Computed values

[r2SCAN+rVV10] scandium trialuminide (111) [Pm-3m] grown on hafnium diselenide (0001) [P-3m1] (remark: this method failed a lab check: work of separation): work of separation per unit area = 0.539 J/m²
[r2SCAN+rVV10] dicobalt silicide (101) [Pnma] grown on SrSn(010) [Cmcm]: work of separation per unit area = 1.77 J/m², shortest film–substrate distance = 2.61 angstrom, Φ(Co2Si) − Φ(SrSn) = 2.96 eV
[r2SCAN+rVV10] sodium bromide (110) [Fm-3m] grown on calcium zirconate (001) [Pnma]: work of separation per unit area = 0.900 J/m², shortest film–substrate distance = 2.19 angstrom, interface dipole potential = -0.602 eV
[r2SCAN+rVV10] R3m BaTiO3(11-20) on Pmc21 ScAlN2(110) [wurtzite (10-10)]: work of separation per unit area = 1.64 J/m², shortest film–substrate distance = 1.88 angstrom, interface dipole potential = 0.04 eV
[r2SCAN+rVV10] I41md NbP(103) on P63mc CdSe(10-10) (remark: this method failed a lab check: work of separation): work of separation per unit area = 0.67 J/m²
[r2SCAN+rVV10] cesium fluoride (110) [Fm-3m] grown on copper indium diselenide (110) [I-42d]: work of separation per unit area = 0.612 J/m², shortest film–substrate distance = 2.11 angstrom, interface dipole potential = -2.28 eV
[r2SCAN+rVV10] PtSn(10-10) [P63/mmc] grown on tin(110) [I41/amd]: work of separation per unit area = 1.46 J/m², shortest film–substrate distance = 2.73 angstrom, Φ(PtSn) − Φ(Sn) = -0.0570 eV
[r2SCAN+rVV10] niobium-tin(110) [Pm-3n] grown on RbLuO2(10-14) [R-3m] (remark: this method failed a lab check: work of separation): work of separation per unit area = 1.41 J/m²